crystal; symmetry; case; functional; remark; result
inverse spinel MgGa₂O₄; Imma, No. 74; vacant gallium site, under growth conditions most conducive to the defect, on the 4a site at (0, 0, 0); r²SCAN with HSE06 band edges; -; "formation energy (charge +3, Fermi level at VBM) 4.81 eV; formation energy (charge -2, Fermi level at VBM) 9.27 eV; formation energy (charge -3, Fermi level at VBM) 12.28 eV"
zircon-type HfSiO₄; -; zirconium substitutional on silicon, under the most favorable growth conditions for the defect; r²SCAN with HSE06 band edges; -; formation energy (charge -4, Fermi level at VBM) 30.09 eV
In₂AlAs₃; I-4m2, No. 119; tin substitutional on indium, under the most favorable growth conditions for the defect; r²SCAN+rVV10 with HSE06 band edges; -; "formation energy (charge +1, Fermi level at VBM) -0.56 eV; formation energy (charge 0, Fermi level at VBM) 0.56 eV"
SrBiO2Br; Cmcm; O on Br's site, in the growth that favours it most; r²SCAN with HSE06 band edges; -; "formation energy (charge 0, Fermi level at VBM) 1.66 eV; formation energy (charge -1, Fermi level at VBM) 3.54 eV"
Cu₂CdGeTeSe₃; Cm, No. 8; vacant tellurium site, under the most favorable growth conditions for the defect; r²SCAN+rVV10 with HSE06 band edges; further charges may be stable; formation energy (charge 0, Fermi level at VBM) 1.65 eV
α-quartz SiO₂; -; nitrogen in an interstitial position, under the most favorable growth conditions for the defect; r²SCAN with HSE06 band edges; further charges may be stable; "formation energy (charge +1, Fermi level at VBM) 3.33 eV; formation energy (charge 0, Fermi level at VBM) 5.54 eV; formation energy (charge -1, Fermi level at VBM) 10.27 eV; formation energy (charge -2, Fermi level at VBM) 17.02 eV; formation energy (charge -3, Fermi level at VBM) 22.75 eV"
BaSr2GaO4F; I4/mcm; Ga vacancy, in the growth that favours it most; r²SCAN with HSE06 band edges; -; formation energy (charge -3, Fermi level at VBM) 10.03 eV
zincblende ZnO; -; copper substitutional on zinc, under the most favorable growth conditions for the defect; r²SCAN with HSE06 band edges; -; "formation energy (charge 0, Fermi level at VBM) 0.85 eV; formation energy (charge -1, Fermi level at VBM) 3.36 eV"
Sm₃Au₃Bi₄; I-43d, No. 220; vacant samarium site, under the most favorable growth conditions for the defect; r²SCAN+rVV10 with HSE06 band edges; -; "formation energy (charge +3, Fermi level at VBM) 2.27 eV; formation energy (charge 0, Fermi level at VBM) 2.07 eV; formation energy (charge -1, Fermi level at VBM) 2.21 eV; formation energy (charge -3, Fermi level at VBM) 2.83 eV"
Y₃O₄Br; Cmcm, No. 63; vacant oxygen site, 4c site at fractional coordinates (0, 0.57, 0.25), growth optimized for forming this defect; r²SCAN with HSE06 band edges; -; "formation energy (charge +2, Fermi level at VBM) -6.66 eV; formation energy (charge +1, Fermi level at VBM) -3.76 eV; formation energy (charge 0, Fermi level at VBM) 0.50 eV; formation energy (charge -1, Fermi level at VBM) 6.22 eV; formation energy (charge -2, Fermi level at VBM) 12.15 eV"
C; Fd-3m, No. 227; lithium in an interstitial position, under the most favorable growth conditions for the defect; r²SCAN with HSE06 band edges; further charges may be stable; "formation energy (charge +1, Fermi level at VBM) 4.27 eV; formation energy (charge 0, Fermi level at VBM) 8.86 eV"
Ba2Si3O8; P21; As on Si's site, site 2a at 0.15 0.02 0.39, in the growth that favours it most; r²SCAN with HSE06 band edges; -; "formation energy (charge +1, Fermi level at VBM) -1.97 eV; formation energy (charge 0, Fermi level at VBM) 2.08 eV; formation energy (charge -1, Fermi level at VBM) 5.21 eV"